Computed values

With r2SCAN+rVV10, we obtain for BaScSb [P4/nmm] an energy above the hull (EAH) of 62 meV/atom, an atomisation energy per atom of 4.06 eV per atom, a DOS at E_F of 0.57 per eV per atom, a γ_band of 4.02 mJ/(mol K²), a density ρ of 5.15 g/cc and a formation energy per atom including spin-orbit coupling of -0.978 eV per atom.

With DFT-r2SCAN, we obtain for Y2CuAg [Fm-3m] an energy above the hull (EAH) of 29 meV/atom, an atomisation energy per atom of 4.00 eV per atom, a DOS at E_F of 0.56 per eV per atom, a γ_band of 5.28 mJ/(mol K²) and a density ρ of 6.48 g/cc.

Calculations on La2Rh5B4 [Fmmm] with DFT-r2SCAN yield an energy above the hull (EAH) of 0.0 meV/atom, an atomisation energy per atom of 6.20 eV per atom, a DOS at E_F of 0.34 per eV per atom, a γ_band of 8.8 mJ/(mol K²) and a density ρ of 8.85 g/cc.

Calculations on Mg2Ir6B [Fm-3m] with DFT-r2SCAN yield an energy above the hull (EAH) of 43 meV/atom, an atomisation energy per atom of 6.13 eV per atom, a DOS at E_F of 0.71 per eV per atom, a γ_band of 15.12 mJ/(mol K²), a density ρ of 16.04 g/cc and a formation energy per atom including spin-orbit coupling of -0.294 eV per atom.

Calculations on Pd4CuIn [C2/m] with DFT-r2SCAN yield an energy above the hull (EAH) of 54 meV/atom, an atomisation energy per atom of 4.10 eV per atom, a DOS at E_F of 0.35 per eV per atom, a γ_band of 4.98 mJ/(mol K²) and a density ρ of 11.04 g/cc.

Calculations on Ba3Lu2OsO9 [P-3m1] with DFT-r2SCAN yield an energy above the hull (EAH) of 0.0 meV/atom, an atomisation energy per atom of 6.16 eV per atom, a DOS at E_F of 0.40 per eV per atom, a γ_band of 14.2 mJ/(mol K²), a density ρ of 8.17 g/cc and a formation energy per atom including spin-orbit coupling of -2.929 eV per atom.

Calculations on LaMgPd4In2 [R-3m] with DFT-r2SCAN yield an energy above the hull (EAH) of 44 meV/atom, an atomisation energy per atom of 4.09 eV per atom, a DOS at E_F of 0.45 per eV per atom, a γ_band of 8.48 mJ/(mol K²) and a density ρ of 8.69 g/cc.

With DFT-r2SCAN, we obtain for NbVMo [Imma] an energy above the hull (EAH) of 38 meV/atom, an atomisation energy per atom of 5.65 eV per atom, a DOS at E_F of 0.46 per eV per atom, a γ_band of 3.27 mJ/(mol K²) and a density ρ of 8.25 g/cc.

With DFT-r2SCAN, we obtain for Sc6Zr2N [C2/c] an energy above the hull (EAH) of 57 meV/atom, an atomisation energy per atom of 4.92 eV per atom, a DOS at E_F of 0.73 per eV per atom, a γ_band of 15.57 mJ/(mol K²) and a density ρ of 3.97 g/cc.

With DFT-r2SCAN, we obtain for WPt12Ga3 [P4/mmm] an energy above the hull (EAH) of 16 meV/atom, an atomisation energy per atom of 5.71 eV per atom, a DOS at E_F of 0.50 per eV per atom, a γ_band of 18.7 mJ/(mol K²), a density ρ of 18.83 g/cc and a formation energy per atom including spin-orbit coupling of -0.392 eV per atom.

With DFT-r2SCAN, we obtain for Am5Ta2O12 [C2/m] an energy above the hull (EAH) of 44 meV/atom, an atomisation energy per atom of 6.45 eV per atom, a DOS at E_F of 0.38 per eV per atom, a γ_band of 17.1 mJ/(mol K²), a density ρ of 10.42 g/cc and a formation energy per atom including spin-orbit coupling of -3.245 eV per atom.

With DFT-r2SCAN, we obtain for Sc4Pt3Cu [R-3m] an energy above the hull (EAH) of 7 meV/atom, an atomisation energy per atom of 5.71 eV per atom, a DOS at E_F of 0.54 per eV per atom, a γ_band of 10.16 mJ/(mol K²), a density ρ of 9.82 g/cc and a formation energy per atom including spin-orbit coupling of -1.067 eV per atom.